Cu2Ge2Te3 [R-3m] by r2SCAN → formation enthalpy 0.03 eV/atom